{"compound": "molybdic anhydride-II", "system": "Ta substitutional on Mo", "method": "r²SCAN+rVV10 with HSE06 band edges", "remark": "further charges may be stable", "(+2/0) charge transition level above the VBM [eV]": 1.26, "(+2/0) charge transition level below the CBM [eV]": 2.03, "(0/-1) charge transition level above the VBM [eV]": 1.42, "(0/-1) charge transition level below the CBM [eV]": 1.87}
{"compound": "CaRuRhC2", "space_group": "I-4m2, #119", "system": "(100) slab, 14.8 Å film", "method": "rev-vdW-DF2", "electronic density of states near the Fermi level (within about 0.2 eV) [states/eV per atom]": 0.370}
{"compound": "Co(VO)2(PO4)2·4H2O", "space_group": "P-1, #2", "method": "r²SCAN+U", "elastic constant C24 [GPa]": 0.1, "elastic constant C25 [GPa]": 0.2, "elastic constant C26 [GPa]": 1.4, "elastic constant C34 [GPa]": 0.2, "elastic constant C35 [GPa]": 0.2, "elastic constant C36 [GPa]": 0.0}
{"compound": "Cu2InSn", "space_group": "Pmc21, #26", "method": "HSE", "electronic density of states near the Fermi level (within about 0.4 eV) [states/eV per atom]": 0.286}
{"compound": "LiMgNiFeO4", "space_group": "I-4m2", "method": "r²SCAN+U", "maximum local magnetic moment [μ_B]": 3.94, "J_s [T]": 0.00, "min(E_non-FM) − E_FM [meV per magnetic atom]": -124}
{"compound": "Sc2In2AlN5", "space_group": "R-3m, #166", "system": "R-3m order with 0% unlike pairs", "method": "r²SCAN", "unit cell dimension a [angstrom]": 3.183, "c-axis length [angstrom]": 38.67, "D_calc [g/cc]": 6.117, "mean distance to the closest neighbouring atom [angstrom]": 2.227}
{"compound": "CaAgAlF6", "space_group": "P-31c", "method": "r²SCAN", "high-frequency dielectric constant": 2.17, "refraction index": 1.47, "birefringence Δn": 0.030, "optical reflectivity at photon energies below E_g": 0.036, "electronic polarizability α_e [Å³ per formula unit]": 8.34, "wavenumber of the highest-lying longitudinal polar phonon [cm^-1]": 663}
{"compound": "Ba2SrCa3Te6", "space_group": "C2/m, #12", "system": "free carriers (electrons)", "method": "r²SCAN+SOC", "Seebeck coefficient at 900 K and a carrier concentration of 1e+18 cm⁻³ [μV/K]": -629, "Seebeck coefficient at 900 K and a carrier concentration of 1e+19 cm⁻³ [μV/K]": -431, "Seebeck coefficient at 900 K and a carrier concentration of 1e+20 cm⁻³ [μV/K]": -238, "Seebeck coefficient at 900 K and a carrier concentration of 1e+21 cm⁻³ [μV/K]": -79}
{"compound": "Sr2ZnNbO6", "space_group": "R-3, #148", "method": "HSE", "magnitude of the largest O magnetic moment within atomic spheres [μ_B]": 0.15, "magnitude of the largest Zn magnetic moment within atomic spheres [μ_B]": 0.13}
{"compound": "TiRh2Ni", "space_group": "P4/mmm, #123", "method": "SevenNet-l3i5 (machine-learned potential)", "formation energy per atom [eV per atom]": -0.62}
{"compound": "LiCaN", "space_group": "Pnma", "method": "r²SCAN", "cell volume per atom [Å^3/atom]": 14.1}
{"compound": "La2CuFeO6", "space_group": "P21/c", "method": "r²SCAN+U", "slope of ln(magnetic moment) vs. ln(volume)": 0.21, "bulk modulus under hydrostatic loading [GPa]": 165}
{"compound": "C10H12N2O6S2", "space_group": "P21/c, #14", "method": "r²SCAN+SOC", "r²SCAN energy gap with spin-orbit interaction [eV]": 2.95}
{"compound": "PdC10N2H10Cl6", "space_group": "P-1, #2", "method": "r²SCAN+rVV10", "elastic constant C24 [GPa]": 9.8, "elastic constant C25 [GPa]": 0.6, "elastic constant C26 [GPa]": 6.6, "elastic constant C34 [GPa]": 3.7, "elastic constant C35 [GPa]": -3.8, "elastic constant C36 [GPa]": 0.6}
{"compound": "RbAlP", "space_group": "P63/mmc, #194", "method": "r²SCAN", "calculated energy gap [eV]": 0.00}
{"compound": "PtAg3", "space_group": "Pm-3m, #221", "method": "r²SCAN", "ħω_ph at 50% of cumulative ρ(77 K) [meV]": 12}
{"compound": "Al5P3Se3", "space_group": "Pmm2", "method": "r²SCAN", "max. EO coefficient r_ij [pm/V]": 1.40, "largest product of the cubed refractive index and the Pockels coefficient [pm/V]": 22.5, "maximum electro-optic figure of merit n³r/ε (ε along the field) [pm/V]": 2.45}
{"compound": "Ba2Mn(AsO4)2", "space_group": "P-1, #2", "method": "r²SCAN+U", "electron effective mass m_n* (density of states) [m_e]": 0.48, "300 K effective density of conduction-band states N_C [cm⁻³]": 8.3e+18, "splitting between the lowest CB and the next like-spin CB [eV]": 1.12, "hole mass [m_e]": 34, "valence-band density-of-states effective mass [m_e]": 17, "valence band effective density of states N_v at 300 K [cm⁻³]": 1.7e+21}
{"compound": "Hf3CuAl3Si2", "space_group": "P-62m", "method": "r²SCAN", "electronic density of states N(E_F) with SO coupling [per eV per atom]": 0.15, "cohesive energy per atom with spin-orbit coupling (SOC) [eV per atom]": 5.24}
{"compound": "V4AlSn", "space_group": "P3m1", "method": "r²SCAN, from the Fermi surface", "mean plasma frequency [eV]": 2.79}
{"compound": "silver(I) selenate", "space_group": "Fddd, #70", "system": "free carriers (electrons)", "method": "r²SCAN+SOC", "remark": "The undoped crystal's own electrons and holes change the coefficient by 10 μV/K or more up to 10¹⁸ per cm³ at 900 K, and the second set's often at heavier doping and lower temperature too. Those values hang on the gap, and on giving electrons and holes the same relaxation time. r2SCAN usually makes a gap too narrow. HSE06 gives these bands a gap of 2.16 eV", "Seebeck coefficient at 900 K and a carrier concentration of 1e+18 cm⁻³ [μV/K]": -433, "Seebeck coefficient at 900 K and a carrier concentration of 1e+19 cm⁻³ [μV/K]": -310, "Seebeck coefficient at 900 K and a carrier concentration of 1e+20 cm⁻³ [μV/K]": -136}
{"compound": "rhombohedral B4C", "space_group": "R-3m", "system": "on the r2SCAN structure", "experiment": "band gap = 2.09 eV (boron carbide, exact stoichiometry not stated; later revised value)", "method": "an optimally tuned hybrid", "calculated direct gap E_g^dir [eV]": 2.75}
{"compound": "half-Heusler TiPtGe", "system": "temperature: 300, doping: 20", "method": "r²SCAN with spin-orbit coupling", "inertial (conductivity) effective mass at 300 K with 10²⁰ electrons/cm³ [m_e]": 0.68, "n-type PF_max (300 K, τ = 10 fs) [μW/(cm K²)]": 10.8, "maximum n-type power factor along the best axis at 300 K (τ = 10 fs) [μW/(cm K²)]": 10.8, "inertial (conductivity) effective mass at 300 K with 10²⁰ holes/cm³ [m_e]": 1.23, "maximum p-type power factor at 300 K (τ = 10 fs) [μW/(cm K²)]": 10.0, "maximum p-type power factor along the best axis at 300 K (τ = 10 fs) [μW/(cm K²)]": 10.0}
{"compound": "Ba4Hf3O10", "space_group": "I4/mmm, #139", "system": "K substitutional on Ba, site 4e at 0 0 0.3", "method": "r²SCAN with HSE06 band edges", "(0/-1) charge transition level above the VBM [eV]": 0.70, "(0/-1) charge transition level below the CBM [eV]": 4.49}